Calculated properties

[r2SCAN] LaMg11In (C2/m): reflectance (λ = 450 nm) = 75 %, reflectance (λ = 550 nm) = 74 %, reflectance (λ = 633 nm) = 77 %, reflectance (λ = 650 nm) = 77 %
[r2SCAN] LiTlF4 (I4_1/a): conduction-band effective mass = 0.58 mₑ